Calculations on rocksalt tin monoselenide with SevenNet-0 (machine-learned potential) yield a unit-cell volume of 222.4 Å³, a number of formula units Z of 4 and a volume per atom of 27.80 Å³.

Calculations on BaAgAl2 (space group R-3m) with HSE yield a unit cell volume (hexagonal axes) of 327.7 Å³ and a number of atoms in the cell of 12.